First-principles data

We ran r2SCAN on Ba2SrFe2O6 in I4/mmm and found that its conventional cell volume is 325.4 Å³ and its number of atoms in the cell is 22. We ran r2SCAN on KCu2Mg2V3O12 in C2/c and found that its unit cell volume is 979.2 Å³ and its number of atoms in the cell is 80. We ran r2SCAN+D4 on Hg3Br2 in Fdd2 and found that its unit cell volume (Z = 8) is 1291 Å³ and its volume per atom is 32.27 Å³. We ran SevenNet-0 (machine-learned potential) on Ba4Sn3O10 in I4/mmm and found that its volume of the unit cell (Z = 2) is 533.1 Å³. When Li3MgCd2Te3Br3 in Pmn21 is calculated with r2SCAN, the unit cell volume (Z = 2) is 734.9 Å³. When YOsPO in P4/nmm is calculated with r2SCAN, the cell volume (8 atoms) is 125.4 Å³ and the volume per atom is 15.68 Å³. When Pb2ZrTiO6 in P4/mmm is calculated with PBE+rVV10L, the volume of the unit cell (10 atoms) is 134.4 Å³. We ran PBEsol on MnBSi in P21/m and found that its cell volume (Z = 2) is 58.30 Å³. When Sc2HfRh9 in P4/mmm is calculated with r2SCAN, the unit-cell volume (12 atoms) is 178.4 Å³. When Li3InP2 in I-42d is calculated with HSE06, the cell volume V (24 atoms) is 429.4 Å³. When NiCu12Zn3 in P4/mmm is calculated with r2SCAN, the unit cell volume is 187.4 Å³, the number of formula units Z is 1 and the volume per atom is 11.71 Å³. We ran MACE-MPA-0 (machine-learned potential) on YPb2 in Cmcm and found that its unit cell volume (Z = 4) is 348.8 Å³. When double perovskite barium indium niobate is calculated with PET-MAD-S 1.6 (machine-learned potential), the unit cell volume is 573.7 Å³ and the number of formula units Z is 4. When Mg5Zn in P-6m2 is calculated with optB86b-vdW, the conventional cell volume is 127.1 Å³, the number of formula units Z is 1 and the volume per atom is 21.19 Å³. When Tl6AsPO8 in P3 is calculated with HSE06, the cell volume V (16 atoms) is 360.7 Å³ and the volume per atom is 22.55 Å³. We ran PET-OMat-S+D3(BJ) (machine-learned potential) on ZrRuN2 in R-3m and found that its unit cell volume (hexagonal axes) is 125.4 Å³, its number of formula units Z is 3 and its volume per atom is 10.45 Å³.